Calculated properties

K₃PrBi₂Se₆ (C2/m, no. 12) by r2SCAN+rVV10 (remark: 4f levels left out) -> energy above the convex hull 1 meV per atom, mass per unit volume 5.25 g/cm3, ΔHf (incl. SOC) -1.248 eV/atom
GaCr₂V₂S₈ (Imm2, no. 44) by r²SCAN -> energy above the convex hull 13 meV per atom, cohesive energy per atom 4.34 eV/atom, mass per unit volume 3.69 g/cm3
LiTlIBr (P6₃mc, no. 186) by r2SCAN+rVV10 -> energy above the convex hull 98 meV per atom, cohesive energy per atom 2.86 eV/atom, mass per unit volume 5.01 g/cm3, ΔHf (incl. SOC) -1.085 eV/atom
K₂SnAs₂ (Ibam, no. 72) by r2SCAN+rVV10 -> energy above the convex hull 14 meV per atom, cohesive energy per atom 2.82 eV/atom, mass per unit volume 3.48 g/cm3, ΔHf (incl. SOC) -0.532 eV/atom